DFT results

According to r²SCAN, monoclinic PdPtNi2Si2 (P2_1/m, #11) has a conventional cell volume (Z = 2) of 151.4 Å³. According to PET-OMat-S (machine-learned potential), Cs4Hg4Tl4BiSb3 (R3m) has a volume of the conventional unit cell (hexagonal axes, 48 atoms) of 2047 Å³. According to PBE+D3(BJ), orthorhombic GeSe2 (Ibam, #72) has a volume of the unit cell of 336.9 Å³, a number of atoms in the cell of 12 and a volume per atom of 28.08 Å³. At the r²SCAN level, Lu2HfO5 (Imm2) shows a cell volume V (Z = 2) of 209.4 Å³. At the r2SCAN+rVV10 level, monoclinic Hg2NbCl7 (Cc, #9) shows a volume of the conventional unit cell of 1065 Å³, a number of atoms in the cell of 40 and a volume per atom of 26.62 Å³. According to SevenNet-0 (machine-learned potential), orthorhombic NaTbO2 (Imma, #74) has a unit cell volume of 440.4 Å³, a number of formula units Z of 8 and a volume per atom of 13.76 Å³. At the PBEsol level, rhombohedral KPrO2 (R-3m, #166) shows a unit cell volume (hexagonal axes, Z = 3) of 204.6 Å³. According to r²SCAN, tetragonal ScZr2Ga2 (P4/mbm, #127) has a unit cell volume (10 atoms) of 200.3 Å³ and a volume per atom of 20.03 Å³. At the r²SCAN level, MgBeZn2S4 (I-42m) shows a cell volume (16 atoms) of 301.3 Å³. According to r2SCAN+rVV10, tetragonal Cs2TlI7 (I4/mmm, #139) has a unit cell volume (Z = 2) of 1003 Å³. At the SevenNet-0 (machine-learned potential) level, cubic ordered Mg0.75Zn0.25O (P-43m, #215) shows a conventional cell volume of 98.78 Å³ and a number of atoms in the cell of 8. At the PET-OMat-S (machine-learned potential) level, SiO2 (P6322) shows a unit cell volume of 194.3 Å³ and a number of atoms in the cell of 12.